Simulation summary

According to HSE06, a cerium vacancy in ceria (cerium dioxide) has an ε(4+/3+) − E_v of 0.84 eV, an E_c − ε(4+/3+) of 2.67 eV, an ε(3+/+) − E_v of 1.43 eV, an E_c − ε(3+/+) of 2.08 eV and an E_c − ε(+/−) of 1.94 eV.

According to r2SCAN, ScPdAu4 (C2/m) has a maximum ρλ over the transport axes of 17.1 ×10⁻¹⁶ Ω m².

At the HSE06 level, L21 AlFe2Nb (-2% (110) biaxial strain) shows a calculated minimum direct band gap of 0.920 eV, an energy difference ΔE with respect to the unstrained lattice of 17.91 meV per atom and an average in-plane stress (tensile positive) of -11.55 GPa.

At the r2SCAN+rVV10 level, InCaI2Br (P21/m) shows an energy above the convex hull of 66 meV per atom, a crystal binding energy relative to isolated atoms of 3.24 eV per atom, a ρ of 4.19 g/cm³ and a SOC-corrected formation energy of -1.372 eV per atom.